First-principles data

Hf2MoIn in P4/mmm | SCAN+rVV10 | E_form -0.33 eV atom⁻¹
NaMnF3 in Pnma, no. 62 | r2SCAN+D4 | E_form -2.95 eV atom⁻¹
Hf2NbAl in Cmcm | r²SCAN | E_form -0.24 eV atom⁻¹
AgPb5Br12 in C2/m, no. 12 | r2SCAN+rVV10 | E_form -0.88 eV atom⁻¹
Tl3Cr2USe6 in C2/m, no. 12 | r2SCAN+rVV10 | E_form -0.87 eV atom⁻¹
Sc3Ga5O12 in Ia-3d, no. 230 | HSE06 | E_form -2.57 eV atom⁻¹
MgFeBr4 in C2/m, no. 12 | r2SCAN+U+rVV10 | E_form -1.27 eV atom⁻¹
Pb3Zn4S3Te4 in R3m | PET-OMat-S (machine-learned potential) | E_form -0.42 eV atom⁻¹
Co2Cu3Al2 in R3m | SevenNet-l3i5 (machine-learned potential) | E_form -0.01 eV atom⁻¹
SnW3(PO4)6 in P1, no. 1 | r2SCAN+U | E_form -2.33 eV atom⁻¹
InSnSb in R3m, no. 160 | r2SCAN+rVV10 | E_form 0.00 eV atom⁻¹
TaTi3Ru4Ni4Pt4 in Immm | r²SCAN | E_form -0.57 eV atom⁻¹